DFT results

formula	symmetry	theory	unscreened plasma frequency (r2SCAN, spin-orbit corrected where applicable) [eV]
La3HfPd12	P4/mmm, no. 123	the bands' velocities (r2SCAN, with PBEsol's spin-orbit correction)	3.71